Computed values

Q: What does r²SCAN with HSE06 band edges give for an interstitial hydrogen atom in half-Heusler TaRuSb?
A: The (+/0) charge transition level above the VBM is 1.29 eV and the donor ionization energy (+/0) is 0.01 eV.

Q: What does DFT-r2SCAN give for Zn at infinite dilution in cubic HfB12 in Fm-3m (remark: it replaces Hf)?
A: The ΔH_sol at saturation is 1.89 eV and the ΔV is 3.0 Å³ per solute atom.

Task: estimate the r²SCAN+U result for Rb3CdNi2F9 in P-3m1.
Answer: ab-plane effective electron mass 2.6 m_0 and electron effective mass along [001] 3.5 m_0

Q: What does DFT-r2SCAN give for trigonal RbNaSeO3 in P-3m1?
A: The Pugh's ductility index (B/G) is 1.82, the longitudinal acoustic velocity is 3.96 km s⁻¹, the sound velocity v_T (shear mode) is 2.23 km s⁻¹, the mean sound speed is 2.48 km s⁻¹, the Debye temperature (Θ_D) is 289 K and the κ_ph,min is 0.72 W/mK.

Task: estimate the DFT-PBEsol result for tetragonal TiWCo4Ag2 in P-4m2.
Answer: DOS within ~0.2 eV of E_F 0.438 states/eV per atom

Task: estimate the HSE06+SOC result for holes in Rb2PO3F in Pnma (remark: The holes are so heavy that they may hop rather than move in bands, which the calculation assumes).
Answer: maximum PF/τ at 300 K 7.8 ×10¹⁰ W/(m K² s), maximum PF/τ at 600 K 8.2 ×10¹⁰ W/(m K² s) and maximum PF/τ at 900 K 6.8 ×10¹⁰ W/(m K² s)

Task: estimate the r²SCAN with HSE06 band edges result for the oxygen vacancy in rhombohedral Lu6WO12 in R-3 (18f site at (0.03, 0.22, 0.4), most favorable growth conditions for the defect) (remark: further charges may be stable).
Answer: defect formation energy at mid-gap 0.02 eV

Q: What does r²SCAN+rVV10 give for ZnS2O6·6H2O in P-1?
A: The mean on-site force constant Φ_ii of Zn is 166 N/m, the mean on-site force constant Φ_ii of H is 276 N/m, the mean on-site force constant Φ_ii of S is 1160 N/m and the mean on-site force constant Φ_ii of O is 477 N/m.